First-principles data

Gd5Ge3C (space group P63/mcm), (11-20) surface by DFT (r2SCAN) -> work function Φ 3.84 eV
NaAu2PSe4 (space group I222), at 1.5 GPa by hybrid DFT (HSE06) -> theoretical minimum direct band gap 1.761 eV